DFT results

crystal; symmetry; system; functional; result
In1 La2 Ni1 O6; P21/c; -; r²SCAN+U; "field gradient Vzz (La) -12.1 ×10²¹ V/m²; field gradient's asymmetry (La) 0.31; quadrupole coupling size (La) 60.3 MHz; highest NQR line (La) 12.8 MHz; field gradient Vzz (Ni) -3.20 ×10²¹ V/m²; field gradient's asymmetry (Ni) 0.06"
O17 Pb15 Ti1; Pmm2; -; r²SCAN+rVV10; "shear modulus 22 GPa; Young's modulus 55 GPa"
Al3 N5 Zn1 Zr1; P63mc; -; r2SCAN; net moment 0.00 μB per atom
C1 Li1 Tl1; F-43m; -; PET-OMat-S+D3(BJ) (machine-learned potential); "longitudinal speed of sound in a polycrystal 4.364 km/s; transverse speed of sound in a polycrystal 2.619 km/s; elastic Debye temperature 358.3 K"
Sr3LuIrO6; R-3c; -; r2SCAN; distance to the next valence band 0.05 eV
Ba2 Ga2 Ge1 N8 P2; Pmn21; -; r²SCAN+rVV10, without spin-orbit coupling, over all directions; mean electron mass 0.43 electron masses
Mg1 Rh4 Ti1 Zn2; P4/mmm; Ga_Zn center (site 1 of 2), 1 in 8; r2SCAN; "lattice constant a 4.270 Å; lattice constant c 6.082 Å; mean distance from the doped site to its 8 nearest neighbours 2.591 Å; change in volume per atom 0.034 %"
Ba1 Cd1 O1 Se1; P63mc; -; r2SCAN; "lattice constant a 4.308 Å; lattice constant c 12.67 Å; density 5.620 g/cm³; mean distance to the nearest neighbour 2.379 Å"